Calculated properties

With PBE, we obtain for LaPd2Ge2 (space group I4/mmm) a unit cell volume (10 atoms) of 198.3 Å³ and a volume per atom of 19.83 Å³.
With r2SCAN, we obtain for Pt₂As (space group P6₃/mmc) a unit cell volume of 102.4 Å³ and a number of atoms in the cell of 6.
Calculations on AuCoP (space group P4/nmm) with HSE06 yield a volume of the unit cell of 83.04 Å³ and a number of formula units Z of 2.
With MACE-MPA-0 (machine-learned potential), we obtain for Al₂NiRu (space group P4/mmm) a unit cell volume of 51.28 Å³ and a number of formula units Z of 1.
With PBEsol, we obtain for SnGe (space group P21) a cell volume V of 299.6 Å³, a number of formula units Z of 6 and a volume per atom of 24.96 Å³.
With r2SCAN, we obtain for Zn₅Pd (space group P6̄2m) a unit cell volume (6 atoms) of 83.51 Å³.
Calculations on Ag (space group Im-3m) with PBEsol yield a conventional cell volume of 33.51 Å³, a number of atoms in the cell of 2 and a volume per atom of 16.75 Å³.
Calculations on Zn₅Rb₂Sb₄ (space group Cmcm) with HSE06 yield a cell volume (44 atoms) of 1195 Å³.
Calculations on YMnO3 (space group P63cm) with r2SCAN yield a unit-cell volume of 370.5 Å³, a number of formula units Z of 6 and a volume per atom of 12.35 Å³.
Calculations on TiF (space group R3̄m) with rVV10 yield a volume of the unit cell (hexagonal axes, 12 atoms) of 160.7 Å³ and a volume per atom of 13.39 Å³.
Calculations on AuRh₂CoLa₆ (space group R3) with r2SCAN yield a unit cell volume (hexagonal axes) of 891.3 Å³ and a number of atoms in the cell of 30.
With PBEsol, we obtain for GaLiSTe (space group I2₁2₁2₁) a unit cell volume (Z = 4) of 382.2 Å³.
Calculations on Mg3Cd3S5Se (space group P3m1) with PBEsol yield a volume of the conventional unit cell (12 atoms) of 228.7 Å³ and a volume per atom of 19.06 Å³.
Calculations on HfSi (space group Cmmm) with PBEsol yield a unit cell volume (4 atoms) of 68.34 Å³ and a volume per atom of 17.08 Å³.
Calculations on WSnO₅ (space group Amm2) with PET-OMat-S (machine-learned potential) yield a cell volume (Z = 2) of 203.9 Å³ and a volume per atom of 14.57 Å³.
With r2SCAN, we obtain for SnCs₂ClBr₅ (space group I4mm) a volume of the unit cell of 648.7 Å³ and a number of formula units Z of 2.
Calculations on Al₆CrMo₂VSi₂ (space group P1) with r2SCAN yield a volume of the unit cell of 175.1 Å³, a number of formula units Z of 1 and a volume per atom of 14.59 Å³.
Calculations on GeSi11C2 (space group R3m) with r2SCAN yield a volume of the unit cell (hexagonal axes) of 732.8 Å³ and a number of formula units Z of 3.
Calculations on WLa₄As₂Te (space group P2/m) with r²SCAN+SOC yield a volume of the unit cell of 244.5 Å³, a number of formula units Z of 1 and a volume per atom of 30.56 Å³.
With r2SCAN, we obtain for Hg₃PbS₄ (space group I4̄2m) a cell volume V of 450.6 Å³ and a number of atoms in the cell of 16.
Calculations on CdSb₂ (space group P3̄m1) with OFR2 yield a conventional cell volume of 81.77 Å³, a number of atoms in the cell of 3 and a volume per atom of 27.26 Å³.
Calculations on Cu₃RhSm₄ (space group Pmm2) with r2SCAN yield a unit-cell volume (Z = 1) of 179.6 Å³ and a volume per atom of 22.45 Å³.
With r²SCAN+U+rVV10, we obtain for Sn₂MnCaBr₈ (space group P2/m) a volume of the unit cell of 380.2 Å³, a number of formula units Z of 1 and a volume per atom of 31.68 Å³.
Calculations on Li8S3O (space group Pm-3m) with PET-OMAD-S (machine-learned potential) yield a unit cell volume (12 atoms) of 157.4 Å³ and a volume per atom of 13.12 Å³.
Calculations on ximengite (BiPO₄) with r2SCAN yield a volume of the unit cell (Z = 3) of 274.7 Å³.
Calculations on SnCaN₂ (space group I4̄2d) with r²SCAN+rVV10 yield a cell volume V (Z = 4) of 248.2 Å³ and a volume per atom of 15.51 Å³.
Calculations on Np2O2Cl4F (space group C2/m) with r²SCAN+U yield a unit-cell volume (Z = 4) of 844.6 Å³.
With r2SCAN, we obtain for Be2Ge2PSb2As (space group P1) a unit cell volume of 174.3 Å³ and a number of formula units Z of 1.
Calculations on SnGe₄Se₃Te₂ (space group I4mm) with PBEsol yield a cell volume V of 495.4 Å³ and a number of formula units Z of 2.
Calculations on Al₂ZnW (space group I4̄m2) with r2SCAN yield a unit-cell volume of 115.9 Å³, a number of formula units Z of 2 and a volume per atom of 14.49 Å³.
With r2SCAN, we obtain for Ba3PbSn2O9 (space group P-3m1) a cell volume V of 219.5 Å³, a number of atoms in the cell of 15 and a volume per atom of 14.63 Å³.
Calculations on ordered MgSnP₁.₅As₀.₅ (space group C2) with HISS yield a unit cell volume of 403.6 Å³ and a number of atoms in the cell of 16.